When ordered TiTa$_{0.5}$Nb$_{0.5}$Se$_{4}$ (Cm) is calculated with PBEsol, the average distance from Nb to its 6 nearest neighbors is 2.561 Å and the average distance from Ta to its 6 nearest neighbors is 2.551 Å.